| Formula | Symmetry | Functional | Vibrational free energy (50 K) [meV/atom] | Vibrational free energy (100 K) [meV/atom] | Vibrational free energy (200 K) [meV/atom] | Vibrational free energy (298 K) [meV/atom] | Vibrational free energy (600 K) [meV/atom] | Vibrational free energy (1000 K) [meV/atom] |
|---|---|---|---|---|---|---|---|---|
| BiNbO4 | C2/c | r²SCAN | 59 | 57 | 44 | 24 | -76 | -264 |
| Ba3FeIr2O9 | P63/mmc | r2SCAN+U | 53 | 51 | 38 | 17 | -86 | -279 |
| TlPt5Si | No. 123 | r²SCAN | 24 | 18 | -9 | -46 | -204 | -473 |
| NaS2 | No. 122 | r²SCAN | 35 | 30 | 10 | -20 | -154 | -391 |
| rocksalt ZrN | - | r²SCAN | 61 | 60 | 51 | 35 | -53 | -225 |
| IrNi2ZnO6 | No. 146 | r2SCAN+U | 66 | 65 | 57 | 41 | -42 | -209 |
| BaZnSe2O6 | No. 14 | r²SCAN | 60 | 57 | 42 | 18 | -89 | -287 |
| Cr5ZnSe8 | No. 216 | r²SCAN | 31 | 28 | 9 | -20 | -152 | -387 |